Computed values

[HSE06 + SOC] Sc3RbF10 in Pmma, holes in the valence band: S at carrier concentration 1e+18 cm⁻³ and T = 300 K = 767 μV/K, S at carrier concentration 1e+19 cm⁻³ and T = 300 K = 569 μV/K, S at carrier concentration 1e+20 cm⁻³ and T = 300 K = 370 μV/K, S at carrier concentration 1e+21 cm⁻³ and T = 300 K = 168 μV/K
[r2SCAN+rVV10] Tl3Sc2SbSe6 in C2/m: calculated smallest direct band-gap energy Eg,dir = 1.34 eV, calculated fundamental gap including spin–orbit effects = 0.39 eV
[DFT-r2SCAN] Fe2NiP in I-4: bulk modulus K = 180 GPa
[DFT-r2SCAN] AlMnCrC in P-3m1: unscreened plasma energy of the conduction electrons = 3.03 eV, minimum principal-axis bare plasma energy ħω_p,min = 1.03 eV, lowest plasmon energy = 14.22 eV, solar absorptance αs (opaque) = 49 %, T_vis of a 10 nm film = 23 %, hyperbolic bandwidth = 0.11 eV
[DFT-r2SCAN] ordered BeTe0.5S0.5 in I-42d, at 300 K: lattice thermal conductivity along the a axis within a single 100 nm grain = 9.8 W/m·K, κL along b in a single 100 nm grain = 9.8 W/m·K, phonon thermal conductivity in the c direction inside one 100 nm grain = 11 W/m·K
[DFT-r2SCAN] Pd2AsSe in P21/c: mean atomic volume = 18.2 Å^3/atom
[DFT-PBEsol] gahnite (zinc aluminate), +3.6% biaxial strain in the (111) plane, other dimensions held: directional harmonic mean hole mass ⟨1/mh*⟩⁻¹ = 0.830 m₀, strain energy per atom = 34.52 meV/atom, mean biaxial stress (tension positive) = 15.22 GPa
[DFT-r2SCAN] MgInGaSn in F-43m: average Bader volume per Mg atom = 8.4 Å^3, average Bader volume per In atom = 29.3 Å^3, average Bader volume per Ga atom = 21.7 Å^3, average Bader volume per Sn atom = 33.7 Å^3